Computed values

crystal	space group	case	method	result
MgO	Fm-3m	N on O's site next to a vacancy of O	r2SCAN meta-GGA	lowest energy found relative to the nearest pair (charge +1, 4.21 Å apart) 0.44 eV
zinc blende gallium arsenide	-	selenium–carbon defect pair (Se_As–C_As)	r2SCAN meta-GGA	lowest energy found relative to the nearest pair (charge 0, 5.67 Å apart) 0.08 eV
alpha-Al2O3	R-3c	Ca on Al's site next to Ca on Al's site	r2SCAN meta-GGA	lowest energy found relative to the nearest pair (charge -2, 3.85 Å apart) -0.07 eV